Simulation summary

| crystal | space group | system | theory | remark | result |
|---|---|---|---|---|---|
| ScSn | I41/amd, #141 | - | r²SCAN | - | volume 23 Å³ per atom |
| CrOCl | Pmmn, #59 | - | r2SCAN+rVV10 | - | volume 16 Å³ per atom |
| TlCu3Te3 | Immm, #71 | - | PBEsol, quasi-harmonic to first order | - | mean linear thermal expansion at 300 K by PBEsol 24.2 10⁻⁶/K; mean Grüneisen parameter at 300 K by PBEsol 1.32; thermal pressure coefficient at 300 K by PBEsol 2.19 MPa/K |
| SiGe5N8 | Pm, #6 | neutral Ge-site vacancy (V_Ge) (site 2 of 5), relative to the pure elements, supercell of 28 atoms | r²SCAN | doubtful: it includes the strain energy of another functional's geometry | defect formation energy 9.2 eV |
| TiRuAgGa | I-4m2, #119 | - | GGA-PBE | - | energy of formation -0.2 eV per atom |
| Na2CdSn | P63/mmc, #194 | - | GGA-PBE | - | energy of formation -0.2 eV per atom |
| AgGaSiTe4 | I-4, #82 | - | r²SCAN | - | electronic permittivity by r2SCAN 8.94 |
| CsInP2 | P-421m, #113 | - | r2SCAN+rVV10 | - | density 4.12 g/cm³; energy above competing phases 21 meV/atom; cohesive energy 3.12 eV/atom |
| Mg4ZnO5 | I4/m | - | r²SCAN | - | mean electron mass 0.35 electron masses |
| Tc2Pt | R-3m, #166 | - | PBEsol with the coupling to phonons | - | Sommerfeld coefficient γ 6.71 mJ/(mol K²) |
| Li3Ba2As4 | Ibam | - | r2SCAN+rVV10 | - | density 4.59 g/cm³; energy above competing phases 55 meV/atom; cohesive energy 3.37 eV/atom; states at Fermi level 0.36 per eV per atom |
| SrZr(BO3)2 | R-3, #148 | - | HSE | - | calculated least direct gap 6.49 eV |
| AlIn | P4/mmm, #123 | - | PET-OMAD-S (machine-learned potential) | - | volume 21 Å³ per atom |
| Sn3Se2Te | P-3m1, #164 | - | LDA | - | lowest optical phonon at the zone centre (negative if imaginary) 36.90 cm⁻¹ |
| CoRhGe2 | Pmn21, #31 | - | r²SCAN | - | energy of formation -0.3 eV per atom |
| BeP | C2/m, #12 | - | r²SCAN | - | density 2.23 g/cm³; cohesive energy 3.88 eV/atom |